DFT results

Crystal, Symmetry, Functional, Remark, K/G, Longitudinal elastic wave velocity (vl) [km s⁻¹], Transverse wave speed cT [km s⁻¹], Average elastic wave velocity vm [km s⁻¹], T_Debye [K], Minimum phonon thermal conductivity [W/m-K]
AgBaF4, I4/mcm, r2SCAN, -, 3.20, 3.96, 1.86, 2.09, 239, 0.63
Dion–Jacobson NdO7RbTa2, P4/mmm, r2SCAN, -, 2.62, 4.33, 2.18, 2.44, 294, 0.79
Ga2La8Zn, C2/m, r2SCAN, "metallic, and in good metals electrons carry most of the heat", 3.47, 2.72, 1.24, 1.40, 133, 0.29
LaOPRu, P4/nmm, r2SCAN, "metallic, and in good metals electrons carry most of the heat", 2.13, 5.22, 2.80, 3.13, 359, 0.90
Dy2O2Te, I4/mmm, r2SCAN, -, 2.00, 4.18, 2.29, 2.55, 285, 0.68
Ta6NbRh, Amm2, r2SCAN, "metallic, and in good metals electrons carry most of the heat", 2.70, 4.57, 2.27, 2.55, 293, 0.76
C2FeO6, P-3, r2SCAN+U+rVV10, "metallic, and in good metals electrons carry most of the heat", 1.46, 5.07, 3.03, 3.36, 460, 1.3
V4Rh3Pt2, C2/m, r2SCAN, "metallic, and in good metals electrons carry most of the heat", 2.09, 5.55, 3.00, 3.35, 414, 1.1
Mg4Pt2Sr, P42/mnm, r2SCAN, "metallic, and in good metals electrons carry most of the heat", 2.38, 3.98, 2.06, 2.31, 248, 0.59
As3NSr6, P21/c, r2SCAN+rVV10, -, 2.06, 4.10, 2.22, 2.48, 237, 0.49
Ba10Al3Ge7, P63/mcm, r2SCAN, "metallic, and in good metals electrons carry most of the heat", 1.71, 3.44, 1.97, 2.19, 201, 0.39
Rb3Cr(OH)6, R-3c, r2SCAN+U, -, 2.00, 3.75, 2.06, 2.29, 293, 0.80